{"formula": "Cs2GeCl6", "sg": "Fm-3m", "case": "As-for-Ge substitution", "xc": "DFT-HSE06", "ε(+1/0) − Ev [eV]": 1.48, "Ec − ε(+1/0) [eV]": 1.98, "ε(0/-1) − Ev [eV]": 2.32, "Ec − ε(0/-1) [eV]": 1.15}
{"formula": "zircon-type HfSiO4", "case": "pair made of a P-for-Si substitution and a Hf-site vacancy", "xc": "DFT-HSE06", "remark": "P_Si–v_Hf can rearrange into a lower defect", "ε(-1/-3) − Ev [eV]": 1.89, "Ec − ε(-1/-3) [eV]": 5.35}
{"formula": "Ca2AuSb", "sg": "Fm-3m", "case": "interstitial H", "xc": "DD-RSH-CAM", "ε(+1/0) − Ev [eV]": 0.18, "Ec − ε(+1/0) [eV]": 0.00}
{"formula": "CaF2", "sg": "Fm-3m", "case": "Na-for-Ca substitution", "xc": "r²SCAN with HSE06 band edges", "remark": "further charges may be stable", "ε(0/-1) − Ev [eV]": 2.61, "Ec − ε(0/-1) [eV]": 6.84}
{"formula": "tetragonal SiS2", "sg": "I-42d", "case": "F-for-S substitution", "xc": "r²SCAN with HSE06 band edges", "ε(+1/0) − Ev [eV]": 2.04, "Ec − ε(+1/0) [eV]": 2.16, "ε(0/-1) − Ev [eV]": 2.99, "Ec − ε(0/-1) [eV]": 1.21}
{"formula": "MgCdGe2As4", "sg": "I-4", "case": "Al-for-Mg substitution", "xc": "r²SCAN+rVV10 with HSE06 band edges", "remark": "further charges may be stable", "ε(+1/0) − Ev [eV]": 1.10, "Ec − ε(+1/0) [eV]": 0.01}
{"formula": "m-HfO2", "case": "pair made of a Mg-for-Hf substitution and a Sc-for-Hf substitution", "xc": "PBE0", "remark": "the host may rearrange around Mg_Hf–Sc_Hf(+1)", "ε(+1/0) − Ev [eV]": 0.83}
{"formula": "Ga3AlP4", "sg": "I-42m", "case": "Mg-for-Ga substitution, 4d position, fractional coordinates 0, 0.5, 0.25", "xc": "r²SCAN with HSE06 band edges", "ε(0/-1) − Ev [eV]": 0.07, "Ec − ε(0/-1) [eV]": 2.22}
{"formula": "Ca2Sn", "sg": "Pnma", "case": "interstitial Ca", "xc": "r²SCAN with HSE06 band edges", "remark": "further charges may be stable", "ε(+2/+1) − Ev [eV]": 0.36, "Ec − ε(+2/+1) [eV]": 0.03, "ε(+1/0) − Ev [eV]": 0.39, "Ec − ε(+1/0) [eV]": 0.01}
{"formula": "Zn4BeS5", "sg": "I-4m2", "case": "interstitial H", "xc": "r²SCAN with HSE06 band edges", "ε(+1/-1) − Ev [eV]": 2.17, "Ec − ε(+1/-1) [eV]": 1.59}
{"formula": "diamond (C)", "case": "pair made of a substitutional N dopant and an interstitial H atom", "xc": "DFT-r2SCAN", "ε(+1/0) − Ev [eV]": 0.42}
{"formula": "Sr2ZrO4", "sg": "Pbam", "case": "O vacancy, site 4g at 0.21 0.05 0", "xc": "DD-RSH-CAM", "remark": "further charges may be stable", "ε(+2/+1) − Ev [eV]": 4.17, "Ec − ε(+2/+1) [eV]": 2.38, "ε(+1/0) − Ev [eV]": 5.13, "Ec − ε(+1/0) [eV]": 1.42}
{"formula": "SrSiN2", "sg": "P21/c", "case": "Si on the N site, crystallographic site 4e, x/a = 0.28, y/b = 0.73, z/c = 0.12", "xc": "r²SCAN with HSE06 band edges", "remark": "further charges may be stable", "ε(0/-1) − Ev [eV]": 1.86, "Ec − ε(0/-1) [eV]": 2.21}
{"formula": "HgCd2O3", "sg": "R-3m", "case": "O vacancy, site 3b at 0 0 0.5", "xc": "r²SCAN with HSE06 band edges", "remark": "further charges may be stable", "ε(+2/+1) − Ev [eV]": 1.24, "Ec − ε(+2/+1) [eV]": 0.07, "ε(+1/0) − Ev [eV]": 1.30, "Ec − ε(+1/0) [eV]": 0.02}
{"formula": "Y3BiO7", "sg": "P-1", "case": "Mg-for-Y substitution, 2i site at (0.46, 0.99, 0.25)", "xc": "DD-RSH-CAM", "ε(+1/-1) − Ev [eV]": 1.80, "Ec − ε(+1/-1) [eV]": 2.40}
{"formula": "MgCdO2", "sg": "R-3m", "case": "N on O's site", "xc": "DFT-HSE06", "remark": "further charges may be stable", "ε(+2/0) − Ev [eV]": 0.99, "Ec − ε(+2/0) [eV]": 1.94, "ε(0/-1) − Ev [eV]": 1.61, "Ec − ε(0/-1) [eV]": 1.32}
{"formula": "monoclinic Ga2O3", "case": "pair made of a Sn-for-Ga substitution and a Ga-site vacancy", "xc": "PBE0", "remark": "Sn_Ga–v_Ga can rearrange into a lower defect", "ε(0/-2) − Ev [eV]": 2.15}
{"formula": "cubic antiperovskite K3OI", "case": "I-site vacancy", "xc": "r²SCAN+rVV10 with HSE06 band edges", "ε(+1/0) − Ev [eV]": 1.05, "Ec − ε(+1/0) [eV]": 1.32, "ε(0/-1) − Ev [eV]": 2.12, "Ec − ε(0/-1) [eV]": 0.26}
{"formula": "SrCa5O6", "sg": "C2/m", "case": "La-for-Ca substitution, 4h position, fractional coordinates 0, 0.17, 0.5", "xc": "r²SCAN with HSE06 band edges", "ε(+1/0) − Ev [eV]": 5.16, "Ec − ε(+1/0) [eV]": 0.03}
{"formula": "amorphous O0.6In0.4", "case": "Ga-for-In substitution, averaged over sites", "xc": "DFT-r2SCAN", "remark": "the same calculation in HSE06 failed its lab check; a learned potential made the glass", "ε(+1/0) − Ev [eV]": 0.05}
{"formula": "Y3CuO6", "sg": "P-1", "case": "Cu-site vacancy", "xc": "r²SCAN with HSE06 band edges", "ε(+3/+2) − Ev [eV]": 0.69, "Ec − ε(+3/+2) [eV]": 1.57, "ε(+2/+1) − Ev [eV]": 0.89, "Ec − ε(+2/+1) [eV]": 1.37}
{"formula": "β-Ga2Se3", "sg": "Cc", "case": "Zn on Ga's site, site 4a at 0 0.09 0", "xc": "r²SCAN with HSE06 band edges", "remark": "further charges may be stable", "ε(0/-1) − Ev [eV]": 0.53, "Ec − ε(0/-1) [eV]": 1.58}
{"formula": "MgZn2S3", "sg": "Imm2", "case": "Mg on the Zn site", "xc": "DD-RSH-CAM", "remark": "further charges may be stable", "ε(+2/0) − Ev [eV]": 0.11, "Ec − ε(+2/0) [eV]": 4.42}
{"formula": "AgCuInGaTe4", "sg": "I-4", "case": "Cu-site vacancy", "xc": "r²SCAN+rVV10 with HSE06 band edges", "ε(0/-1) − Ev [eV]": 0.03, "Ec − ε(0/-1) [eV]": 1.08}